DFT results

Calculations on orthorhombic silver thiophosphate (Ag3PS4) (Pmn21, no. 31) with r2SCAN yield an energy above hull (E_hull) of 0.0 meV atom⁻¹, an E_coh per atom of 3.24 eV per atom and a crystal density of 4.66 g cm⁻³.
Calculations on cubic Pt3TlO4 (Fm-3m, no. 225) with r2SCAN yield a B/G ratio of 3.76, a speed of sound (longitudinal) of 4.41 km s⁻¹, a shear wave velocity of 1.96 km s⁻¹, an average sound velocity of 2.21 km s⁻¹, a T_Debye of 271 K and a lower limit of lattice thermal conductivity of 0.79 W/(m·K).
With r2SCAN, we obtain for Ti5Pt6Zn (Immm) a stiffness matrix element C11 of 277 GPa, a stiffness matrix element C12 of 161 GPa, a stiffness matrix element C13 of 178 GPa, a stiffness matrix element C22 of 315 GPa, a stiffness matrix element C23 of 160 GPa and a stiffness matrix element C33 of 276 GPa.
With r2SCAN with spin–orbit coupling, we obtain for hexagonal Li3Sb (P63/mmc) a valence-band spin-splitting energy of 0.00 meV, a valence-band linear Rashba/Dresselhaus spin-splitting coefficient of 0.00 eV Å, a SOC-induced conduction-band spin splitting of 0.00 meV and a spin-splitting coefficient α_CB of 0.00 eV Å.